| Formula | Method | Remark | Result |
|---|---|---|---|
| NbC(100)/ML MoSSe (S side down) | r2SCAN+rVV10 | - | work of separation without relaxation 0.788 J/m2; interlayer distance 2.91 Å; contact work function 3.75 eV; vacuum level shift on adding the 2D layer 0.121 eV |
| Sn(100)/ML antimonene | r2SCAN+rVV10 | - | work of separation without relaxation 0.452 J/m2; interlayer distance 3.086 Å; contact work function 4.173 eV |
| monolayer PbI2 on Sn(100) | r2SCAN+rVV10 | - | work of separation without relaxation 0.247 J/m2; interlayer distance 3.662 Å; contact work function 4.173 eV; vacuum level shift on adding the 2D layer -0.093 eV |
| Os(10-10)/ML Bi2Se3 | r2SCAN+rVV10 | the sheet didn't stay whole | work of separation without relaxation 3.413 J/m2; interlayer distance 2.017 Å; contact work function 5.174 eV; vacuum level shift on adding the 2D layer -0.052 eV |